Calculated properties

Rb₂ZrAs₂ (space group Ibam, #72) by r2SCAN+rVV10 => total magnetic moment 0.00 μB/formula unit
AgAlSi₂S₆ (space group I4̄2d, #122) by DFT (PBE) => total magnetic moment 0.00 μB/formula unit
PuTcF₇ (space group P2₁, #4) by r2SCAN+U => total magnetic moment 2.00 μB/formula unit
GdW₂N₄ (space group Pc, #7) by DFT (r2SCAN) => total magnetic moment 0.00 μB/formula unit